Calculated properties

crystal, space group, method, position of the strongest Raman peak (HSE06) [cm^-1], Raman scattering efficiency of the strongest peak above 50 cm⁻¹ (HSE06) [10⁻⁹ per cm and steradian], HSE06-calculated total Raman efficiency S_tot for shifts above 50 cm⁻¹ without LO lines [10⁻⁹ per cm and steradian], fraction of the total integrated Raman intensity in the strongest peak (HSE06) [%], "maximum phonon frequency ω_max at Γ (HSE06, no NAC) [cm^-1]"
Ca2TmSbO6, #14, HSE06, 748, 95.3, 211.0, 45, 748